First-principles data

Task: estimate the r2SCAN+rVV10 result for Mo(110) on MgF2(100) (rutile structure).
Answer: interlayer distance at the interface 2.16 Å

Task: estimate the r2SCAN+rVV10 result for TiAl(101)/YF3(001).
Answer: interlayer distance at the interface 1.49 Å

Task: estimate the r2SCAN+rVV10 result for Pt(111) on LiF(110) (rock salt structure).
Answer: interlayer distance at the interface 2.57 Å

Q: What does r2SCAN+rVV10 give for Ni(111) on PbF2(110) (fluorite structure)?
A: The interlayer distance at the interface is 2.09 Å.

Task: estimate the r2SCAN+rVV10 result for In(101)/Sr-terminated SrZrO3(101).
Answer: interlayer distance at the interface 2.76 Å

Task: estimate the r2SCAN+rVV10 result for W(110)/B2O3(01−11).
Answer: interlayer distance at the interface 2.16 Å

Q: What does r2SCAN+rVV10 give for W(110) on ZnAl2O4(001) (spinel structure)?
A: The interlayer distance at the interface is 2.28 Å.

Task: estimate the r2SCAN+rVV10 result for Al3Sc(111)/rutile-structured TiO2(110).
Answer: interlayer distance at the interface 1.23 Å